DFT results

compound  space group  functional  volume [A^3/atom]
Rb$_3$TeH  Pm$\bar{3}$m, No. 221  PET-OMat-S (machine-learned potential)  36.5
NaLiGeSe3  Cmcm  r²SCAN+rVV10  23.3